Formula  Symmetry  Functional  Remark  Pugh's ratio B/G  Speed of sound (longitudinal) [km/s]  Sound velocity vT (shear mode) [km/s]  Mean sound speed [km/s]  Debye temperature [K]  Amorphous limit of the lattice thermal conductivity [W/m·K]
CSTiZr  P-6m2, hexagonal  r2SCAN  metallic, and in good metals electrons carry most of the heat  1.41  7.97  4.81  5.32  657  1.7
La2YMg9  R-3m  r2SCAN  metallic, and in good metals electrons carry most of the heat  2.11  4.58  2.47  2.76  275  0.59
C₃H₅NO₂SZn  P2₁2₁2₁, orthorhombic  r²SCAN+rVV10  -  1.50  4.26  2.53  2.80  397  1.2
IrPt₄Rh₄  I4/mmm, tetragonal  r2SCAN  metallic, and in good metals electrons carry most of the heat  2.29  5.09  2.67  2.99  365  0.98
ClGeH₃  Cmc2₁, orthorhombic  r²SCAN+rVV10  -  2.11  2.46  1.33  1.48  176  0.46
BaSe₃Te  Pnma, orthorhombic  r²SCAN+rVV10  -  1.93  3.03  1.68  1.87  177  0.36
AcCl3  P63/m  r²SCAN+rVV10  -  1.92  3.37  1.87  2.08  202  0.42
MgZr2Pd2  P42/mnm  r2SCAN  metallic, and in good metals electrons carry most of the heat  3.12  4.92  2.33  2.62  291  0.74
Ga₂Pt₅Y  Immm, orthorhombic  r2SCAN  metallic, and in good metals electrons carry most of the heat  3.25  4.14  1.93  2.18  252  0.67
Pt3CuZn4  I4/mmm  r2SCAN  metallic, and in good metals electrons carry most of the heat  2.83  4.39  2.15  2.42  300  0.84
CuLa₂Pd  P2₁/m, monoclinic  r2SCAN  metallic, and in good metals electrons carry most of the heat  5.37  3.14  1.21  1.37  139  0.36
ZnRh2Se4  Fd-3m  r2SCAN  -  2.42  4.65  2.40  2.69  293  0.70